Computed values

| formula | space group | system | theory | remark | result |
|---|---|---|---|---|---|
| TiRu₂Ge | Fm3̄m | - | r²SCAN+rVV10 | - | magnetization M 0.00 μB per atom |
| GaMoTaB₂ | Pmmn | - | r²SCAN | - | mean atomic volume 11.5 A^3/atom |
| Cu(110) deposited on InAs(110) | - | - | r²SCAN+rVV10 | this method failed a lab check: work of separation | work of separation W_sep 1.93 J/m^2 |
| C₁₆H₈Br₆IS₁₂ | P1̄ | - | r²SCAN+rVV10 | - | Fermi-level density of states 0.11 per eV per atom |
| CdFeRhSc | F4̄3m | - | HSE06 | doubtful: the run may have ended in a false, metastable or unconverged electronic or spin state | lowest ω_opt(Γ) (< 0 if imaginary) -140.2 cm⁻¹ |
| amorphous Si85Ti15 oxide | - | - | r²SCAN+rVV10 | a learned potential made the glass | harmonic vibrational heat capacity per unit mass at 500 K 0.939 kJ/(kg K); harmonic vibrational heat capacity per unit mass at 600 K 0.999 kJ/(kg K) |
| Ru₃CoY₂Si₄ | P4̄m2 | - | r²SCAN | - | ε2 at 3 eV excluding the intraband (Drude) term 9.2; ε2 at 5 eV excluding the intraband (Drude) term 7.4 |
| Ga₃PO₇ | R3m | - | r²SCAN+rVV10 | - | ΔEf -2.26 eV atom⁻¹ |
| V₂Ba₂Se₅ | Cmcm | - | r²SCAN | - | density 4.92 g/cc; E_hull (compound itself excluded from the hull) 129 meV per atom; energy of cohesion 4.39 eV atom⁻¹; DOS(EF) 0.29 per eV per atom |
| amorphous Zr₁₈.₁₈Al₁₈.₁₈O₆₃.₆₄ (at.%) | - | substitutional Rh impurity at the Al site, ⟨…⟩ over sites | r²SCAN | the same calculation in HSE06 failed its lab check; a learned potential made the glass | (0/1+) charge transition level above the VBM 0.98 eV; (1−/0) charge transition level above the VBM 1.97 eV; (2−/1−) charge transition level above the VBM 2.85 eV |
| GaZr₄N₂ | Cmcm | - | r²SCAN | - | electric field gradient Vzz at Ga 3.16 ×10²¹ V/m²; (Vxx − Vyy)/Vzz at the Ga site 0.19; Ga NQCC (absolute value) 13.1 MHz; highest pure quadrupole resonance frequency of gallium 6.56 MHz; electric field gradient Vzz at N -1.07 ×10²¹ V/m²; (Vxx − Vyy)/Vzz at the N site 0.80 |
| ordered Ba₀.₅Sr₀.₅F | R3̄m | - | HSE06 | - | calculated E_gap 0.00 eV |
| Mg₃TeO₆ | R3 | substitutional N impurity at the O site, Wyckoff site 9b, x = 0.04, y = 0.7, z = 0.77, growth conditions minimizing the defect formation energy | r²SCAN with HSE06 band edges | - | formation energy in the +1 charge state with the Fermi level at the valence band maximum 2.76 eV; formation energy in the 0 charge state with the Fermi level at the valence band maximum 4.14 eV; formation energy in the -1 charge state with the Fermi level at the valence band maximum 7.18 eV |
| In₅La₉S₂₁ | R3 | - | HSE06 | - | bandgap calculated with spin–orbit coupling (SOC) 2.83 eV |
| GaCuNiSr | R3m | - | r²SCAN | - | lowest ω_opt(Γ) (< 0 if imaginary) 67.67 cm⁻¹ |
| La3AsNS | P21/m | - | r²SCAN+rVV10 | - | L* (CIELAB colour) 58; a* -2; CIE b* -4; C*ab 4 |
| ZrSi(111) deposited on cubic ZrO₂(111) | - | - | r²SCAN+rVV10 | - | shortest interfacial contact distance 1.80 Å; dipole potential step across the interface 0.481 eV |
| ZrHf₂GeO₈ | I4̄2m | - | GGA-PBEsol | - | calculated minimum direct band gap 4.352 eV |
| In₃BiS₆ | P2₁/m | - | HSE06 | - | calculated minimum direct band gap 2.38 eV; bandgap calculated with spin–orbit coupling (SOC) 1.97 eV |
| C12H30O24Sm2 | P-1 | - | r²SCAN+rVV10 shifted to the HSE06 gap | 4f levels left out | direct optical absorption onset E_onset at 1 μm⁻¹ 5.11 eV; calculated absorption onset relative to the band gap 0.60 eV; direct optical absorption onset E_onset at 10 μm⁻¹ 5.28 eV; α_direct at λ = 589 nm 0.00 per μm; theoretical maximum power conversion efficiency of a 0.5 μm thick solar cell from direct absorption 0.0 % |
| La4BiTe3 | Cmmm | - | r²SCAN+rVV10 | - | ρλ figure of merit along the worst transport axis 19.9 ×10⁻¹⁶ Ω m² |
| ordered Si₀.₂₅Ge₀.₇₅ | I4̄2d | - | GGA-PBEsol | - | mean atomic volume 22.0 A^3/atom |
| VAsTe | Immm | - | r²SCAN + spin-orbit coupling | - | magnetocrystalline anisotropy coefficient 0.81 MJ/m³; magneto-crystalline anisotropy energy E_MCA 0.30 meV per magnetic atom |
| RhSrSi₂ | Cmcm | - | r²SCAN | - | electric field gradient Vzz at Sr -6.18 ×10²¹ V/m²; (Vxx − Vyy)/Vzz at the Sr site 0.76; Sr NQCC (absolute value) 45.6 MHz; highest pure quadrupole resonance frequency of strontium 7.22 MHz; electric field gradient Vzz at Rh 5.92 ×10²¹ V/m²; (Vxx − Vyy)/Vzz at the Rh site 0.78 |
| Mg3Cu4Al2 | C2/m | - | r²SCAN | - | nearest-neighbour Cu–Al distance 2.45 Å; nearest-neighbour Mg–Cu distance 2.88 Å |
| PtS(112) deposited on KNO₃(112̄0) | - | - | r²SCAN+rVV10 | - | work of separation W_sep 0.589 J/m^2; shortest interfacial contact distance 2.18 Å; dipole potential step across the interface 1.84 eV |
| Ca2LaPaS6 | R3 | - | r²SCAN + spin-orbit coupling | - | hole-band spin splitting 30 meV; spin-orbit-induced spin splitting in the conduction band 37 meV; conduction-band spin-splitting coefficient α 0.15 eV Å |
| Y5PS4 | I4/m | - | r²SCAN | - | Y 4d projected DOS at the Fermi level (states/eV per Y atom) 0.71; P 3p projected DOS at the Fermi level (states/eV per P atom) 0.093; S 3p projected DOS at the Fermi level (states/eV per S atom) 0.077 |
| Zn₃BeS₂Se₂ | Amm2 | - | HSE06 | - | ΔEf -0.90 eV atom⁻¹ |
| Al₂₀V₂Ca | Fd3̄m | - | r²SCAN | - | Fermi-level density of states 0.30 per eV per atom |
| SrPdNpO6 | P-31c | - | r²SCAN | - | energy offset ΔE to the next same-spin valence band 0.00 eV; magnitude of the VBM offset between spin channels 0.15 eV |
| Ta₂TiGe₂ | P4/mbm | - | r²SCAN | - | ΔEf -0.47 eV atom⁻¹ |